DFT results

Nd3Te4 (I-43d) by HSE (remark: 4f moments left out) => net magnetic moment μ 0.00 μ_B/atom
CoBr₂ (cobaltous bromide) (#164) by BEEF-vdW (remark: in its own antiferromagnetic order) => net magnetic moment μ 0.00 μ_B/atom
K₃Np₂ZrS₆ (#12) by r²SCAN+rVV10 => net magnetic moment μ 0.00 μ_B/atom
Ce2PdPt5Al4 (Cmmm) by GGA-PBEsol => net magnetic moment μ 0.11 μ_B/atom